Computed values

With r2SCAN, we obtain for hexagonal VSi$_2$ a magnetic moment of 0.06 μ_B/atom. Calculations on ScCrB$_2$O$_6$ in R$\bar{3}$ with r2SCAN+U (remark: the magnetic order is undecided) yield a magnetic moment of 0.30 μ_B/atom. With r2SCAN, we obtain for RuCeAsO in P4/nmm a magnetic moment of 0.21 μ_B/atom. With r2SCAN+rVV10, we obtain for InAsSe in P2$_1$/m a magnetic moment of 0.00 μ_B/atom.